{"formula": "InGeTe3", "sg": "P-31m", "xc": "ensemble Monte Carlo (on r2SCAN's valleys corrected by HSE06)", "drift velocity of electrons at 100 kV/cm [10⁷ cm/s]": 0.37}
{"formula": "K2Zn3SnP4", "sg": "Cm", "xc": "ensemble Monte Carlo (on r2SCAN's valleys corrected by HSE06)", "drift velocity of electrons at 100 kV/cm [10⁷ cm/s]": 1.49}